Computed values

| Compound | Symmetry | Functional | Result |
|---|---|---|---|
| ZrTaMo2 | Imm2 | r²SCAN | Im ε_inter at ħω = 3 eV 22; Im ε_inter at ħω = 5 eV 16 |
| NbRhPdAu | I-4m2 | r²SCAN | Im ε_inter at ħω = 3 eV 29; Im ε_inter at ħω = 5 eV 8.4 |
| Ag8Ge | I4/mmm | r²SCAN | Im ε_inter at ħω = 0.5 eV 110; Im ε_inter at ħω = 0.75 eV 97; Im ε_inter at ħω = 1 eV 52; Im ε_inter at ħω = 1.25 eV 32; Im ε_inter at ħω = 1.5 eV 17; Im ε_inter at ħω = 2 eV 9.0 |
| TiPtCuIn | F-43m | r²SCAN | Im ε_inter at ħω = 0.5 eV 0.17; Im ε_inter at ħω = 0.75 eV 0.29; Im ε_inter at ħω = 1 eV 29; Im ε_inter at ħω = 1.25 eV 63; Im ε_inter at ħω = 1.5 eV 25; Im ε_inter at ħω = 2 eV 15 |
| Zr2Pd5Pt | Pbam | r²SCAN | Im ε_inter at ħω = 3 eV 20; Im ε_inter at ħω = 5 eV 8.5 |
| ScPSe | Pnma | r²SCAN | Im ε_inter at ħω = 3 eV 18; Im ε_inter at ħω = 5 eV 13 |
| Ca2Mg2Cu | Cmc2_1 | r²SCAN | Im ε_inter at ħω = 0.5 eV 121; Im ε_inter at ħω = 0.75 eV 77; Im ε_inter at ħω = 1 eV 42; Im ε_inter at ħω = 1.25 eV 25; Im ε_inter at ħω = 1.5 eV 16; Im ε_inter at ħω = 2 eV 8.8 |
| ZrPdZn2 | Pmmn | r²SCAN | Im ε_inter at ħω = 0.5 eV 19; Im ε_inter at ħω = 0.75 eV 22; Im ε_inter at ħω = 1 eV 28; Im ε_inter at ħω = 1.25 eV 29; Im ε_inter at ħω = 1.5 eV 23; Im ε_inter at ħω = 2 eV 22 |
| Y3Al4 | Immm | r²SCAN | Im ε_inter at ħω = 0.5 eV 36; Im ε_inter at ħω = 0.75 eV 35; Im ε_inter at ħω = 1 eV 23; Im ε_inter at ħω = 1.25 eV 20; Im ε_inter at ħω = 1.5 eV 21; Im ε_inter at ħω = 2 eV 16 |
| PaOTe | P4/nmm | r²SCAN+rVV10 | Im ε_inter at ħω = 0.5 eV 26; Im ε_inter at ħω = 0.75 eV 11; Im ε_inter at ħω = 1 eV 5.2; Im ε_inter at ħω = 1.25 eV 4.6; Im ε_inter at ħω = 1.5 eV 5.7; Im ε_inter at ħω = 2 eV 6.4 |
| Heusler Co2TiGe | - | r²SCAN | Im ε_inter at ħω = 0.5 eV 8.6; Im ε_inter at ħω = 0.75 eV 7.1; Im ε_inter at ħω = 1 eV 7.1; Im ε_inter at ħω = 1.25 eV 10; Im ε_inter at ħω = 1.5 eV 9.8 |
| BaMg2IrIn | P4/mmm | r²SCAN | Im ε_inter at ħω = 0.5 eV 7.2; Im ε_inter at ħω = 0.75 eV 7.4; Im ε_inter at ħω = 1 eV 6.5; Im ε_inter at ħω = 1.25 eV 7.1; Im ε_inter at ħω = 1.5 eV 6.8; Im ε_inter at ħω = 2 eV 11 |
| TaCo2Pd | P4/mmm | r²SCAN | Im ε_inter at ħω = 0.5 eV 14; Im ε_inter at ħω = 0.75 eV 18; Im ε_inter at ħω = 1 eV 20; Im ε_inter at ħω = 1.25 eV 27; Im ε_inter at ħω = 1.5 eV 34; Im ε_inter at ħω = 2 eV 55 |
| SrNiPt | P63/mmc | r²SCAN | Im ε_inter at ħω = 0.5 eV 9.6; Im ε_inter at ħω = 0.75 eV 16; Im ε_inter at ħω = 1 eV 22; Im ε_inter at ħω = 1.25 eV 21; Im ε_inter at ħω = 1.5 eV 24; Im ε_inter at ħω = 2 eV 17 |
| Cu5As | P-62m | r²SCAN | Im ε_inter at ħω = 3 eV 10; Im ε_inter at ħω = 5 eV 7.3 |
| BaSrAgZn | Amm2 | r²SCAN | Im ε_inter at ħω = 0.5 eV 67; Im ε_inter at ħω = 0.75 eV 52; Im ε_inter at ħω = 1 eV 32; Im ε_inter at ħω = 1.25 eV 22; Im ε_inter at ħω = 1.5 eV 14; Im ε_inter at ħω = 2 eV 6.8 |